Computed values

Mg2RhAg (Fm-3m)
functional: r²SCAN
energy of formation: -0.36 eV per atom

ZnCu2GeTeS3 (No. 8)
functional: HSE06
calculated band gap: 1.13 eV

AmBa2NaO6 (No. 225)
functional: r2SCAN shifted to the HSE06 gap
onset of direct absorption at 10 per μm: 4.56 eV
direct absorption at 589 nm: 0.00 per μm
efficiency of an ideal solar cell 0.5 μm thick by direct absorption: 0.0 %

Ta2UOS6Cl6 (No. 2)
functional: r2SCAN+rVV10
nearest neighbours (Ta–O): 1.99 Å
nearest neighbours (S–S): 2.07 Å
nearest neighbours (Ta–Cl): 2.30 Å
nearest neighbours (U–O): 2.30 Å
nearest neighbours (U–Cl): 2.74 Å